Compound & Symmetry & Case & Functional & Remark & Result & observed \\
\hline
ScHfGa$_{2}$ & P4/mmm, no. 123 & - & DFT-r2SCAN & - & hull distance 108 meV per atom; cohesive energy E$_{c}$ 4.55 eV per atom; density of states at the Fermi energy 0.63 per eV per atom; bare electronic specific heat coefficient γ 5.88 mJ/(mol K²); density ρ 8.24 g/cm3; ΔE$_{f}$ with SOC -0.535 eV per atom & - \\
CaB$_{2}$C$_{6}$ & Cmmm, no. 65 & - & r²SCAN, harmonic & - & r2SCAN first phonon gap ω$_{top}$/ω$_{bottom}$ (no gap = 1) 1; r2SCAN ZPE 142.7 meV per atom; r²SCAN-calculated S$_{vib}$ at 298 K 81.0 J/(mol K) & - \\
MoWCo$_{8}$Pt$_{2}$ & P$\bar{4}$m2, no. 115 & 1/1 SL & PBEsol+DMFT & - & Sommerfeld coefficient γ 112.12 mJ/(mol K²) & - \\
Sr$_{3}$ZnAl & Cmcm, no. 63 & - & r²SCAN+rVV10 & - & hull distance 46 meV per atom; cohesive energy E$_{c}$ 2.38 eV per atom; density of states at the Fermi energy 0.62 per eV per atom; bare electronic specific heat coefficient γ 7.35 mJ/(mol K²); density ρ 3.41 g/cm3 & - \\
Ca$_{3}$MgAg & P2$_{1}$/m, no. 11 & - & DFT-r2SCAN & - & hull distance 69 meV per atom; cohesive energy E$_{c}$ 2.28 eV per atom; density of states at the Fermi energy 0.73 per eV per atom; bare electronic specific heat coefficient γ 8.60 mJ/(mol K²); density ρ 2.57 g/cm3 & - \\
PtCuSb$_{4}$ & P2$_{1}$/c, no. 14 & - & DFT-r2SCAN & - & hull distance 74 meV per atom; cohesive energy E$_{c}$ 3.48 eV per atom; density of states at the Fermi energy 0.44 per eV per atom; bare electronic specific heat coefficient γ 6.18 mJ/(mol K²); density ρ 9.07 g/cm3; ΔE$_{f}$ with SOC -0.184 eV per atom & - \\
Ti$_{4}$Ru$_{4}$C$_{3}$N & I4mm, no. 107 & - & PBEsol+DMFT & - & Sommerfeld coefficient γ 18.32 mJ/(mol K²) & - \\
Co2As2O5 & Pccn & - & harmonic phonons (r²SCAN+U, with PBEsol+U's Born charges) & - & ratio of upper to lower edge of the lowest phonon band gap (r2SCAN+U, 1 if no gap) 1.1; zero-point energy (r2SCAN+U) 58.9 meV per atom; vibrational entropy at 298 K (r2SCAN+U) 197.1 J/(mol K); r2SCAN+U harmonic constant-volume heat capacity at 298 K 180.0 J/(mol K) & - \\
PuFeAl$_{2}$ & Cmcm, no. 63 & - & r²SCAN, quasi-harmonic to first order, at constant pressure, with the electrons' part, if any & - & heat capacity at constant pressure at room temperature (r2SCAN) 95.2 J/(mol K) & - \\
Ni$_{3}$S$_{8}$ & R$\bar{3}$, no. 148 & - & DFT-r2SCAN & - & hull distance 55 meV per atom; cohesive energy E$_{c}$ 3.71 eV per atom; density of states at the Fermi energy 0.32 per eV per atom; bare electronic specific heat coefficient γ 8.5 mJ/(mol K²); density ρ 4.03 g/cm3 & - \\
Sb$_{3}$O$_{4}$Cl & P2/c, no. 13 & - & DFT-r2SCAN & - & vibrational entropy S$_{vib}$ at T = 50 K 28.8 J/(mol K); vibrational entropy S$_{vib}$ at T = 100 K 79.2 J/(mol K); vibrational entropy S$_{vib}$ at T = 200 K 163.2 J/(mol K); vibrational entropy S$_{vib}$ at T = 298 K 225.6 J/(mol K); vibrational entropy S$_{vib}$ at T = 600 K 351.2 J/(mol K); vibrational entropy S$_{vib}$ at T = 1000 K 449.6 J/(mol K) & - \\
YMg$_{2}$Sb$_{2}$ & P$\bar{3}$m1, no. 164 & - & r²SCAN+rVV10 & - & hull distance 68 meV per atom; cohesive energy E$_{c}$ 3.45 eV per atom; density of states at the Fermi energy 0.34 per eV per atom; bare electronic specific heat coefficient γ 4.05 mJ/(mol K²); density ρ 4.72 g/cm3; ΔE$_{f}$ with SOC -0.739 eV per atom & - \\
Ba$_{5}$Eu & Cmmm, no. 65 & - & DFT-r2SCAN & - & cohesive energy E$_{c}$ 2.06 eV per atom; density of states at the Fermi energy 0.79 per eV per atom; bare electronic specific heat coefficient γ 11.22 mJ/(mol K²); density ρ 3.68 g/cm3 & - \\
Hf3ZrPt12 & P4/mmm & - & DFT-r2SCAN & - & hull distance 7 meV per atom; cohesive energy E$_{c}$ 6.94 eV per atom; density of states at the Fermi energy 0.05 per eV per atom; bare electronic specific heat coefficient γ 1.9 mJ/(mol K²); density ρ 19.1 g/cm3; ΔE$_{f}$ with SOC -1.109 eV per atom & - \\
PbBi$_{2}$MgO$_{8}$ & P$\bar{1}$, no. 2 & - & r²SCAN, harmonic & - & r2SCAN first phonon gap ω$_{top}$/ω$_{bottom}$ (no gap = 1) 1.06; r2SCAN ZPE 61.0 meV per atom; r²SCAN-calculated S$_{vib}$ at 298 K 260 J/(mol K) & - \\
Sr2CuO2Cl2 & I4/mmm & - & DFT-r2SCAN & - & heat capacity at constant volume (50 K) 37.1 J/(mol K); heat capacity at constant volume (100 K) 93.8 J/(mol K); heat capacity at constant volume (200 K) 140.7 J/(mol K); heat capacity at constant volume (298 K) 156.8 J/(mol K); heat capacity at constant volume (600 K) 170.1 J/(mol K); heat capacity at constant volume (1000 K) 172.9 J/(mol K) & - \\
BaMn2O4 & P21/m & - & a learned potential, harmonic, at constant volume, on a structure that the potential relaxed and DFT didn't & - & harmonic heat capacity at 298 K by a learned potential 137.9 J/(mol K) & - \\
CePd2Sn4 & Cmcm & - & DFT-r2SCAN & - & hull distance 3 meV per atom; cohesive energy E$_{c}$ 4.19 eV per atom; density of states at the Fermi energy 0.42 per eV per atom; bare electronic specific heat coefficient γ 7.00 mJ/(mol K²); density ρ 8.54 g/cm3; ΔE$_{f}$ with SOC -0.587 eV per atom & - \\
YPd8Al4 & I4/mmm & - & DFT-r2SCAN & - & hull distance 82 meV per atom; cohesive energy E$_{c}$ 4.79 eV per atom; density of states at the Fermi energy 0.38 per eV per atom; bare electronic specific heat coefficient γ 11.7 mJ/(mol K²); density ρ 8.56 g/cm3 & - \\
Pd$_{5}$ZnAl$_{4}$ & P4/mmm, no. 123 & - & DFT-r2SCAN & - & hull distance 22 meV per atom; cohesive energy E$_{c}$ 4.47 eV per atom; density of states at the Fermi energy 0.31 per eV per atom; bare electronic specific heat coefficient γ 7.2 mJ/(mol K²); density ρ 8.28 g/cm3 & - \\
La$_{2}$Pd$_{4}$Zn$_{3}$ & Cmce, no. 64 & - & DFT-r2SCAN & - & hull distance 6 meV per atom; cohesive energy E$_{c}$ 3.92 eV per atom; density of states at the Fermi energy 0.38 per eV per atom; bare electronic specific heat coefficient γ 8.01 mJ/(mol K²); density ρ 8.78 g/cm3 & - \\
HfCo$_{4}$Sn & F$\bar{4}$3m, no. 216 & - & DFT-r2SCAN & - & hull distance 105 meV per atom; cohesive energy E$_{c}$ 4.91 eV per atom; density of states at the Fermi energy 1.05 per eV per atom; bare electronic specific heat coefficient γ 14.82 mJ/(mol K²); density ρ 10.73 g/cm3; ΔE$_{f}$ with SOC -0.156 eV per atom & - \\
Cu$_{3}$Sn:Pd,In (6 Pd_Cu per 30 Cu sites, 2 In_Sn per 10 Sn sites) & - & - & DFT-r2SCAN & - & reaction volume change ΔV/V$_{0}$ (elements → compound) -9.62 %; formation energy -0.130 eV/atom; energy with respect to the most stable combination of other phases 0.061 eV/atom & - \\
MgAl$_{2}$B$_{6}$ & P6/mmm, no. 191 & - & DFT-r2SCAN & - & hull distance 7 meV per atom; cohesive energy E$_{c}$ 5.25 eV per atom; density of states at the Fermi energy 0.09 per eV per atom; bare electronic specific heat coefficient γ 1.89 mJ/(mol K²); density ρ 3.04 g/cm3 & - \\
HfFeNiSi$_{2}$ & I$\bar{4}$m2, no. 119 & - & PBEsol+DMFT & - & Sommerfeld coefficient γ 10.960 mJ/(mol K²) & - \\
Cu$_{2}$GaAlSe$_{4}$ & I$\bar{4}$, no. 82 & - & DFT-r2SCAN & - & heat capacity at constant volume (50 K) 63.2 J/(mol K); heat capacity at constant volume (100 K) 124.8 J/(mol K); heat capacity at constant volume (200 K) 172.0 J/(mol K); heat capacity at constant volume (298 K) 186.4 J/(mol K); heat capacity at constant volume (600 K) 196.0 J/(mol K); heat capacity at constant volume (1000 K) 198.4 J/(mol K) & - \\
Ca$_{3}$SbBO$_{3}$ & P6$_{3}$/mmc, no. 194 & - & DFT-r2SCAN & - & heat capacity at constant volume (50 K) 33.6 J/(mol K); heat capacity at constant volume (100 K) 85.6 J/(mol K); heat capacity at constant volume (200 K) 132.8 J/(mol K); heat capacity at constant volume (298 K) 153.6 J/(mol K); heat capacity at constant volume (600 K) 180.8 J/(mol K); heat capacity at constant volume (1000 K) 191.2 J/(mol K) & - \\
glassy Mo$_{72}$B$_{28}$ & - & - & DFT-r2SCAN & a learned potential made the glass & DOS at E$_{F}$ 0.57 per eV per atom; bare Sommerfeld coefficient 1.6 ×10⁻⁴ k_B/K per atom & - \\
CsMo$_{3}$Se$_{3}$ & P6$_{3}$/m, no. 176 & - & r²SCAN+rVV10 & - & hull distance 0.0 meV per atom; cohesive energy E$_{c}$ 4.70 eV per atom; density of states at the Fermi energy 0.009 per eV per atom; bare electronic specific heat coefficient γ 0.14 mJ/(mol K²); density ρ 6.15 g/cm3 & density = 6.15 g/cm³ (X-ray density) \\
Ba2BiInSe5 & Cmc21 & - & r²SCAN+rVV10 & - & heat capacity at constant volume (50 K) 112.5 J/(mol K); heat capacity at constant volume (100 K) 180.0 J/(mol K); heat capacity at constant volume (200 K) 211.5 J/(mol K); heat capacity at constant volume (298 K) 218.7 J/(mol K); heat capacity at constant volume (600 K) 223.2 J/(mol K); heat capacity at constant volume (1000 K) 224.1 J/(mol K) & - \\
OsSbSe & P2$_{1}$/c, no. 14 & - & DFT-r2SCAN & - & vibrational entropy S$_{vib}$ at T = 50 K 6.3 J/(mol K); vibrational entropy S$_{vib}$ at T = 100 K 27.6 J/(mol K); vibrational entropy S$_{vib}$ at T = 200 K 66.3 J/(mol K); vibrational entropy S$_{vib}$ at T = 298 K 93.3 J/(mol K); vibrational entropy S$_{vib}$ at T = 600 K 144.0 J/(mol K); vibrational entropy S$_{vib}$ at T = 1000 K 181.8 J/(mol K) & - \\
V$_{2}$MoPd & P4/nmm, no. 129 & - & DFT-r2SCAN & - & hull distance 18 meV per atom; cohesive energy E$_{c}$ 4.95 eV per atom; density of states at the Fermi energy 0.70 per eV per atom; bare electronic specific heat coefficient γ 6.64 mJ/(mol K²); density ρ 8.86 g/cm3 & - \\